Calculated properties

At the DFT (r2SCAN) level, triclinic Ti$_{3}$WN$_{6}$ in P$\bar{1}$ shows a ρ of 5.05 g/cm3, an energy of cohesion of 6.28 eV atom⁻¹ and a N(E$_{F}$) of 0.35 per eV per atom.
At the r2SCAN+rVV10 level, triclinic Cr(C$_{3}$H$_{6}$O)$_{2}$(SCN)$_{2}$ in P$\bar{1}$ shows a C24 of -3.7 GPa, a C25 of -0.5 GPa, a C26 of 0.2 GPa, a C34 of -3.5 GPa, a C35 of 1.6 GPa and a C36 of -0.3 GPa.
At the DFT (r2SCAN) level, monoclinic Mg$_{2}$MnWN$_{4}$ in P2$_{1}$/m shows a magnetic moment per atom of 0.00 μB/atom.
At the DFT (r2SCAN) level, monoclinic AgBiSn$_{2}$S$_{4}$ in P2/m shows a dip position in the reflection spectrum of 410 nm and a reflectivity at the dip of 45 %.
According to MS0, a neutral K vacancy in KInO2 in R-3m (28-atom cell) has a total spin magnetic moment of the cell of 1 Bohr magnetons and a largest single-site spin moment (m$_{max}$) of 0.094 Bohr magnetons.
According to hybrid DFT (HSE06), CsZn₂PuBr₈ in R3̄, rhombohedral has a calculated minimum direct energy gap of 3.22 eV.
According to DFT (r2SCAN), tetragonal VIr$_{2}$Pt in P4/mmm has a density of states at the Fermi energy of 0.68 per eV per atom.
At the DFT (r2SCAN) level, chalcopyrite silver gallium sulfide in I$\bar{4}$2d (remark: signs depend on the cell's orientation) shows a piezoelectric coefficient d$_{14}$ of 13.2 pC/N and a piezoelectric coefficient d$_{36}$ of 3.6 pC/N.
According to r2SCAN+rVV10, trigonal CrTeS in P3m1 has a L* value of 70, a redness (a*) of 0.00, a b* coordinate in CIELAB colour space of 3 and a chroma in the CIE L*a*b* colour space of 3.
At the r2SCAN+U level, trigonal PbNiPuO$_{6}$ in P$\bar{3}$1c shows an E$_{form}$ of -1.70 eV atom⁻¹.
At the r2SCAN with HSE06 band edges level, crystalline MoOs in contact with amorphous ZrO$_{2}$, interfacial oxygen 2 nm⁻² (remark: a learned potential made the glass; doubtful) shows a p-SBH of 3.547 eV.
At the r2SCAN with HSE06 band edges level, a Va$_{\mathrm{Ti}}$ center in trigonal ScTiSbO$_{6}$ in P$\bar{3}$1c (in the growth that favours it most) shows an E$_{form}$ at the VBM (q = -4) of 14.16 eV.
According to hybrid DFT (HSE06), a Be$_{\mathrm{Al}}$ center in non-crystalline Al$_{40}$O$_{60}$ (at.%) (remark: this method missed its lab check; a learned potential made the glass; only 3 of 6 sites gave a value) has a 1σ site-to-site variation in the vertical trap level above E$_{V}$, charge state change 0 to -1 of 0.05 eV.
At the PET-OMat-S (machine-learned potential) level, rhombohedral Ga$_{2}$AlB$_{2}$As$_{5}$ in R3m shows a wavenumber of the lowest-lying optical phonon at the Brillouin zone centre (negative if imaginary) of 48.08 cm⁻¹.
According to DFT (r2SCAN), monoclinic Sr$_{2}$SnO$_{2}$S$_{2}$ in C2/m (at 300 K) has a phonon frequency below which 50% of the heat is carried of 51 cm⁻¹ and a phonon frequency below which 90% of the heat is carried of 177 cm⁻¹.
According to PBEsol+SOC, cubic TiTa$_{3}$C$_{4}$ in Pm$\bar{3}$m has a resistivity temperature coefficient α at 300 K of 0.43 % per K, a ρ(77 K) of 1.8 μΩ·cm, an electrical resistivity ρ at 300 K of a 8 nm wire oriented along the most favourable of the three axes of 21 μΩ·cm, a current-weighted average electron MFP ⟨ℓ⟩ at 300 K of 5.5 nm, a Drude scattering time τ at 300 K of 6.4 fs and an electronic thermal conductivity LσT at 300 K (Wiedemann–Franz) of 48 W m-1 K-1.
According to DFT (r2SCAN), orthorhombic LaRhSb in Pnma has an interband part of Im ε(ω) at a photon energy of 3 eV of 13 and an interband part of Im ε(ω) at a photon energy of 5 eV of 8.7.
At the CHGNet 0.3.0 (machine-learned potential) level, SrPt5 in P6/mmm (-1.2% biaxial strain in the (10-10) plane) shows a wavenumber of the lowest-lying optical phonon at the Brillouin zone centre (negative if imaginary) of 33.24 cm⁻¹.
According to DFT (r2SCAN), tetragonal Sr$_{2}$PtH$_{6}$ in I4/mmm has an E$_{form}$ of -0.54 eV atom⁻¹.
At the DFT (r2SCAN) level, tetragonal MgAu$_{5}$Te in P4/mmm shows a L* value of 82, a redness (a*) of 0.00, a b* coordinate in CIELAB colour space of 3 and a chroma in the CIE L*a*b* colour space of 3.
According to DFT (r2SCAN), Y2CrIr3 in R-3m (remark: With all its spins parallel, the crystal lies 25 meV per spin above this order in r2SCAN, which is far less than in the model. So its spins don't follow the model, and none of these values can be relied on) has a θ$_{CW}$ of -291 K.
At the rVV10 level, orthorhombic Sn$_{2}$H$_{3}$Br in Cmcm shows an electron effective mass m* of 0.29 m0.
At the DFT (r2SCAN) level, orthorhombic Sr$_{3}$Cu$_{4}$Zn$_{4}$ in Immm shows an interband part of Im ε(ω) at a photon energy of 3 eV of 4.9 and an interband part of Im ε(ω) at a photon energy of 5 eV of 2.8.
According to DFT (r2SCAN), Ba2ReO3N in Cmcm has an electric field gradient V$_{zz}$ at Ba of -1.46 ×10²¹ V/m², a barium electric field gradient (EFG) asymmetry parameter of 0.79, a Ba quadrupolar coupling magnitude of 8.33 MHz, a highest Ba NQR frequency of 4.58 MHz, an electric field gradient V$_{zz}$ at Re of -9.16 ×10²¹ V/m² and a rhenium electric field gradient (EFG) asymmetry parameter of 0.95.
At the r2SCAN+rVV10 level, monoclinic Ir(HF$_{2}$)F$_{4}$ in C2/m shows a magnetic moment per atom of 0.00 μB/atom.
According to DFT (r2SCAN), trigonal Ba$_{3}$HfZr$_{2}$O$_{9}$ in P$\bar{3}$m1 has a m*$_{DOS}$ (electrons) of 1.5 m0, a N$_{c}$ at 300 K of 4.6e+19 cm⁻³, a CB1–CB2 separation of 0.00 eV, a hole effective mass m$_{h}$* of 2.0 m0, an effective hole mass for density of states calculations of 6.8 m0 and an effective valence band density of states (300 K) of 4.5e+20 cm⁻³.
At the optB88-vdW level, a (110)-oriented film of ScAu (about 14 Å thick, with Ti for the outermost Sc) shows a magnetic moment per atom of 0.32 μB/atom.
At the r2SCAN+rVV10 level, rhombohedral In$_{3}$Se$_{4}$ in R$\bar{3}$m shows an atomic volume of 25.2 Å3/atom.
According to DFT (r2SCAN), tetragonal MoPd$_{5}$Cu$_{4}$ in P4/mmm has an E$_{form}$ of -0.09 eV atom⁻¹.
At the r2SCAN+rVV10 level, trigonal SrTi$_{8}$S$_{16}$ in P$\bar{3}$m1 shows an E$_{form}$ of -1.63 eV atom⁻¹.
At the r2SCAN+rVV10 level, triclinic Be$_{2}$(NH$_{3}$)B$_{2}$N$_{2}$F$_{4}$ in P1 shows a magnetic moment per atom of 0.00 μB/atom.
According to DFT (r2SCAN), Hf5Ge4 in Pnma has an rms vibrational amplitude of hafnium along a single axis at T = 0 K of 0.030 Å and an rms vibrational amplitude of germanium along a single axis at T = 0 K of 0.037 Å.